DFT results

r2SCAN meta-GGA predicts that Cu2PtGa in Pmmn has an E_above_hull of 26 meV per atom, an E_coh of 4.41 eV atom⁻¹, a DOS(E_F) of 0.28 per eV per atom, a band value of the electronic specific heat coefficient of 2.68 mJ/(mol K²), a D_calc of 12.4 g cm⁻³ and a formation energy with SOC of -0.311 eV atom⁻¹.

r2SCAN meta-GGA predicts that Nb2RuMo in Pmmm has a lowest Γ-point phonon frequency excluding acoustic modes (imaginary reported as negative) of 106.5 cm⁻¹, a directionally averaged linear coefficient of thermal expansion (CTE) at 300 K of 6.360 ppm/°C, a Grüneisen parameter at 300 K of 1.828, an isobaric heat capacity at 300 K of 96.68 J/(mol K) and an absolute entropy at 298.15 K of 125.24 J/(mol K).

PBEsol+DMFT predicts that Y5Ti3N8 in R-3m (at the lattice parameters of Y5Zr3N8) has an electronic specific heat coefficient of 16.90 mJ/(mol K²).

r²SCAN+U predicts that BaInCrF6 in P3m1 has a constant-volume heat capacity at 50 K of 64.8 J/(mol K), a constant-volume heat capacity at 100 K of 118.8 J/(mol K), a constant-volume heat capacity at 200 K of 173.7 J/(mol K), a constant-volume heat capacity at 298 K of 196.2 J/(mol K), a constant-volume heat capacity at 600 K of 216.9 J/(mol K) and a constant-volume heat capacity at 1000 K of 221.4 J/(mol K).

r²SCAN+rVV10 predicts that BaAg2GeSe2S2 in C2 has a 50 K vibrational entropy of 63.2 J/(mol K), a 100 K vibrational entropy of 141.6 J/(mol K), a 200 K vibrational entropy of 252.8 J/(mol K), a 298 K vibrational entropy of 325.6 J/(mol K), a 600 K vibrational entropy of 460.8 J/(mol K) and a 1000 K vibrational entropy of 561.6 J/(mol K).

GGA-PBEsol predicts that half-Heusler LuPtBi has a lowest Γ-point phonon frequency excluding acoustic modes (imaginary reported as negative) of 120.0 cm⁻¹, a directionally averaged linear coefficient of thermal expansion (CTE) at 300 K of 9.777 ppm/°C, a Grüneisen parameter at 300 K of 1.787, an isobaric heat capacity at 300 K of 74.46 J/(mol K) and an absolute entropy at 298.15 K of 130.98 J/(mol K).

r²SCAN+rVV10 predicts that glassy In21.2Si9.7Al5Zn2.7O61.4 (remark: a learned potential made the glass) has a vibrational entropy at 300 K of 2.31 k_B per atom and a ZPE of 76.3 meV per atom.

PBEsol+DMFT gives ScHf3Nb2 in P-62m an electronic specific heat coefficient of 22.068 mJ/(mol K²).

PBEsol+DMFT gives VAgAl2 in P4/mmm an electronic specific heat coefficient of 4.256 mJ/(mol K²).

r2SCAN meta-GGA predicts that Na2CuAs in Cmcm has a constant-volume heat capacity at 50 K of 34.8 J/(mol K), a constant-volume heat capacity at 100 K of 70.0 J/(mol K), a constant-volume heat capacity at 200 K of 90.4 J/(mol K), a constant-volume heat capacity at 298 K of 95.2 J/(mol K), a constant-volume heat capacity at 600 K of 98.8 J/(mol K) and a constant-volume heat capacity at 1000 K of 99.2 J/(mol K).

PBEsol+DMFT at 600 K with a fixed double counting, paramagnetic gives W2B in I4/m a charge gap of the paramagnetic DMFT solution of 0.0 eV, a mass enhancement m*/m from DFT+DMFT of 1.07, a Sommerfeld coefficient γ per formula unit from DMFT of 4.5 mJ/(mol K²), a DMFT instantaneous local magnetic moment of 1.699 μ_B and a long-lived local magnetic moment (DMFT) of 0.05 μ_B. In experiments on W2B (I4/mcm), the band gap is 0 eV (a metal, no gap). In experiments on W2B (I4/mcm), the Sommerfeld coefficient is 5.19 mJ/(mol K²).

PBEsol+DMFT predicts that Mn4GaSi3 in R3 has an electronic specific heat coefficient of 72.192 mJ/(mol K²).

r2SCAN meta-GGA gives fluorite-type Al2Cu in Fm-3m a lowest Γ-point phonon frequency excluding acoustic modes (imaginary reported as negative) of 268.7 cm⁻¹, a directionally averaged linear coefficient of thermal expansion (CTE) at 300 K of 11.31 ppm/°C, a Grüneisen parameter at 300 K of 1.513, an isobaric heat capacity at 300 K of 68.64 J/(mol K) and an absolute entropy at 298.15 K of 75.00 J/(mol K). When Al2Cu (I4/mcm) is measured, the linear thermal expansion coefficient is 16.1 10⁻⁶/K and the heat capacity is 73.56 J/(mol K) (290 to 373 K, mean over 17-100 C).

PBEsol+DMFT predicts that HfNbCN in R3m has an electronic specific heat coefficient of 3.372 mJ/(mol K²).

r2SCAN meta-GGA gives Ho3GaS6 in Cmc21 a 50 K vibrational entropy of 33 J/(mol K), a 100 K vibrational entropy of 102 J/(mol K), a 200 K vibrational entropy of 223 J/(mol K), a 298 K vibrational entropy of 310 J/(mol K), a 600 K vibrational entropy of 476 J/(mol K) and a 1000 K vibrational entropy of 602 J/(mol K).

r2SCAN meta-GGA gives TaWMo2 in P4/mmm an E_above_hull of 4 meV per atom, an E_coh of 6.94 eV atom⁻¹, a DOS(E_F) of 0.43 per eV per atom, a band value of the electronic specific heat coefficient of 4.04 mJ/(mol K²), a D_calc of 14.27 g cm⁻³ and a formation energy with SOC of -0.140 eV atom⁻¹.